DFT results

At the r²SCAN level, TiMnCo2Sb2 (I-42d) shows a volume of the unit cell of 402.2 Å³, a number of atoms in the cell of 24 and a volume per atom of 16.76 Å³.

According to HISS, CoNiAgAl3 (I4/mmm) has a cell volume (24 atoms) of 311.9 Å³.

At the PET-OMat-S (machine-learned potential) level, B2 OsSi shows a unit cell volume of 25.93 Å³ and a number of atoms in the cell of 2.

According to DFT-LDA, Au3Pt (I4/mmm) has a unit cell volume (8 atoms) of 129.3 Å³.

According to GGA-PBE, HfNbSi2 (Pmc21) has a unit-cell volume of 130.6 Å³ and a number of atoms in the cell of 8.

At the r2SCAN+rVV10 level, YAgOSe (R-3m) shows a unit cell volume (hexagonal axes) of 441.6 Å³ and a number of atoms in the cell of 24.

According to GGA-PBEsol, SrPbZrTiO6 (Pmm2) has a unit-cell volume of 133.0 Å³ and a number of atoms in the cell of 10.

At the r²SCAN level, Ba2Zr3S8 (C2/m) shows a cell volume V of 721.8 Å³, a number of atoms in the cell of 26 and a volume per atom of 27.76 Å³.

At the PET-OMat-S (machine-learned potential) level, CaSnS2 (P4/mmm) shows a unit-cell volume of 97.29 Å³ and a number of atoms in the cell of 4.

At the MACE-MPA-0 (machine-learned potential) level, AuCoPtSn (F-43m) shows a cell volume of 268.9 Å³ and a number of atoms in the cell of 16.

At the r²SCAN level, CuZrS3 (P21/m) shows a volume of the conventional unit cell (10 atoms) of 176.2 Å³ and a volume per atom of 17.62 Å³.

At the PET-OMat-S+D3(BJ) (machine-learned potential) level, Sb2SeTe2 (C2/m) shows a unit cell volume of 585.8 Å³ and a number of atoms in the cell of 20.

At the r2SCAN+U level, Ni4(PO4)3 (I-42d) shows a volume of the conventional unit cell (76 atoms) of 776.0 Å³ and a volume per atom of 10.21 Å³.

At the N12 level, Ta5Mo (Cmmm) shows a unit cell volume of 207.0 Å³ and a number of atoms in the cell of 12.

According to r²SCAN, Sr2ThS3 (C2/m) has a cell volume V of 614.6 Å³ and a number of formula units Z of 4.

According to r²SCAN, Cs2CdZnF6 (Fm-3m) has a unit cell volume (40 atoms) of 652.7 Å³.

At the r²SCAN level, Fe2Ni5 (C2/c) shows a unit cell volume (28 atoms) of 306.3 Å³.

At the GGA-PBEsol level, Sr2SiS4 (Ama2) shows a cell volume V (Z = 4) of 685.6 Å³ and a volume per atom of 24.49 Å³.

According to MEAM (force field), MnCoFe6 (R-3m) has a unit cell volume (hexagonal axes, Z = 3) of 280.8 Å³ and a volume per atom of 11.70 Å³.

According to GGA-PBEsol, Mn2FeZn (P4/mmm) has a cell volume (Z = 1) of 46.67 Å³ and a volume per atom of 11.67 Å³.

According to r²SCAN, AgAlSe2 (P42/m) has a cell volume of 239.4 Å³ and a number of atoms in the cell of 8.

According to r²SCAN, K2LiScCl6 (I4/m) has a unit cell volume of 495.2 Å³ and a number of formula units Z of 2.

According to GGA-PBEsol, NaMgGaO3 (C2/c) has a conventional cell volume (Z = 4) of 280.1 Å³.

According to GGA-PBEsol, RuIr (Pmma) has a volume of the unit cell (4 atoms) of 54.71 Å³.

At the PBEsol+D3(BJ) level, BaAg2O2 (I41/amd) shows a unit cell volume (Z = 4) of 348.5 Å³.

According to PET-OMat-S (machine-learned potential), rock-salt BaTe (Fm-3m) has a volume of the unit cell of 356.5 Å³ and a number of formula units Z of 4.

At the PET-MAD-S 1.6 (machine-learned potential) level, CdZn5Se6 (P3m1) shows a unit cell volume (Z = 1) of 284.7 Å³.

At the r2SCAN+D3(BJ) level, 3R-WS2 (R3m) shows a unit cell volume (hexagonal axes) of 161.6 Å³ and a number of atoms in the cell of 9.

At the PET-OMAD-S (machine-learned potential) level, Ba6SeS4 (C2/m) shows a cell volume V of 771.2 Å³ and a number of formula units Z of 2.

According to r²SCAN, MnTh2N4 (I4/mmm) has a unit cell volume (14 atoms) of 181.3 Å³ and a volume per atom of 12.95 Å³.

According to rigid-ion Morse (force field), Zr3SnO8 (R-3) has a volume of the unit cell (hexagonal axes) of 414.7 Å³, a number of formula units Z of 3 and a volume per atom of 11.52 Å³.

According to r²SCAN, BOF (Pbca) has a unit cell volume of 229.4 Å³, a number of atoms in the cell of 24 and a volume per atom of 9.560 Å³.